DFT results

When Fe$_{7}$PtN$_{2}$ [Fm$\bar{3}$m] is calculated with r²SCAN, the largest site-resolved magnetic moment is 3.12 μ_B, the magnetization is 2.04 T, the absolute spin polarisation at the Fermi level is 46 % and the energy gain of the FM state over the most stable alternative spin configuration is 94 meV per magnetic atom.
When BaLaMnF$_{7}$ [Pna2$_{1}$] is calculated with r2SCAN+U (remark: the magnetic order is undecided), the largest site-resolved magnetic moment is 4.24 μ_B, the magnetization is 0.40 T and the energy gain of the FM state over the most stable alternative spin configuration is 0.0 meV per magnetic atom.
When KNaGdTaO$_{5}$ [P4/nmm] is calculated with r²SCAN (remark: the magnetic order is undecided), the largest site-resolved magnetic moment is 6.90 μ_B, the magnetization is 0.62 T and the energy gain of the FM state over the most stable alternative spin configuration is 0.0 meV per magnetic atom.
We ran r²SCAN on RbMn6O12 [P-1] (remark: the magnetic order is undecided) and found that its largest site-resolved magnetic moment is 3.05 μ_B, its magnetization is 0.22 T and its energy gain of the FM state over the most stable alternative spin configuration is -37 meV per magnetic atom.
When YScFe$_{4}$ [F$\bar{4}$3m] is calculated with r²SCAN, the largest site-resolved magnetic moment is 2.54 μ_B, the magnetization is 0.89 T, the absolute spin polarisation at the Fermi level is 63 % and the energy gain of the FM state over the most stable alternative spin configuration is 111 meV per magnetic atom.
When Rb3LaIrO6 [R-3c] is calculated with r²SCAN, the largest site-resolved magnetic moment is 1.11 μ_B, the magnetization is 0.00 T and the energy gain of the FM state over the most stable alternative spin configuration is -11.8 meV per magnetic atom.
When MnScN$_{2}$ [P3m1] is calculated with r²SCAN (remark: the magnetic order is undecided), the largest site-resolved magnetic moment is 2.91 μ_B, the magnetization is 0.00 T and the absolute spin polarisation at the Fermi level is 0.00 %.